DFT results

## AgAuInBS4 (space group I-4)
r2SCAN results
theoretical E_g: 0.99 eV